DFT results

defect chalcopyrite zinc gallium telluride (I-4), p-type carriers | HSE06+SOC | S at carrier concentration 1e+18 cm⁻³ and T = 900 K: 621 uV/K | S at carrier concentration 1e+19 cm⁻³ and T = 900 K: 424 uV/K | S at carrier concentration 1e+20 cm⁻³ and T = 900 K: 235 uV/K | S at carrier concentration 1e+21 cm⁻³ and T = 900 K: 91 uV/K
stannite ZnCu2SiTe4, mobile electrons | HSE06+SOC | S at carrier concentration 1e+18 cm⁻³ and T = 900 K: -501 uV/K | S at carrier concentration 1e+19 cm⁻³ and T = 900 K: -344 uV/K | S at carrier concentration 1e+20 cm⁻³ and T = 900 K: -169 uV/K | S at carrier concentration 1e+21 cm⁻³ and T = 900 K: -77 uV/K
Sn5TeS4 (C2/m), electrons | HSE06+SOC | S at carrier concentration 1e+19 cm⁻³ and T = 900 K: -26 uV/K | S at carrier concentration 1e+20 cm⁻³ and T = 900 K: -152 uV/K
C (Fd-3m), electrons | r2SCAN+SOC | S at carrier concentration 1e+18 cm⁻³ and T = 900 K: -699 uV/K | S at carrier concentration 1e+19 cm⁻³ and T = 900 K: -501 uV/K | S at carrier concentration 1e+20 cm⁻³ and T = 900 K: -305 uV/K | S at carrier concentration 1e+21 cm⁻³ and T = 900 K: -129 uV/K
YBiO4 (P21/c), holes | r2SCAN+SOC (remark: The undoped crystal's own electrons and holes change the coefficient by 10 μV/K or more up to 10¹⁸ per cm³ at 900 K, and the second set's often at heavier doping and lower temperature too. Those values hang on the gap, and on giving electrons and holes the same relaxation time. r2SCAN usually makes a gap too narrow. HSE06 gives these bands a gap of 2.29 eV; The holes are so heavy that they may hop rather than move in bands, which the calculation assumes) | S at carrier concentration 1e+18 cm⁻³ and T = 900 K: 796 uV/K | S at carrier concentration 1e+19 cm⁻³ and T = 900 K: 646 uV/K | S at carrier concentration 1e+20 cm⁻³ and T = 900 K: 448 uV/K | S at carrier concentration 1e+21 cm⁻³ and T = 900 K: 252 uV/K
HgCu2GeTe2Se2 (C2), mobile electrons | HSE06+SOC | S at carrier concentration 1e+18 cm⁻³ and T = 900 K: -223 uV/K | S at carrier concentration 1e+19 cm⁻³ and T = 900 K: -255 uV/K | S at carrier concentration 1e+20 cm⁻³ and T = 900 K: -133 uV/K
Rh2CaB2 (Fddd), p-type carriers | HSE06+SOC | S at carrier concentration 1e+18 cm⁻³ and T = 900 K: 13 uV/K | S at carrier concentration 1e+19 cm⁻³ and T = 900 K: 13 uV/K | S at carrier concentration 1e+20 cm⁻³ and T = 900 K: 15 uV/K | S at carrier concentration 1e+21 cm⁻³ and T = 900 K: 33 uV/K
indium bismuthide (P4/nmm), mobile electrons | HSE06+SOC | S at carrier concentration 1e+18 cm⁻³ and T = 900 K: 43 uV/K | S at carrier concentration 1e+19 cm⁻³ and T = 900 K: 42 uV/K | S at carrier concentration 1e+20 cm⁻³ and T = 900 K: 31 uV/K | S at carrier concentration 1e+21 cm⁻³ and T = 900 K: -66 uV/K